DFT results

WZ InAs / rSCAN / unit cell volume (Z = 2) 113.7 Å³ / volume per atom 28.42 Å³
MnPuF6 (space group Cmcm) / r2SCAN+U / conventional cell volume (Z = 4) 663.7 Å³
NbV2Al (space group I4/mmm) / DFT-r2SCAN / unit-cell volume (Z = 4) 241.3 Å³
CdAlSbSe (space group R3m) / DFT-HSE06 / unit cell volume (hexagonal axes) 348.4 Å³ / number of formula units Z 3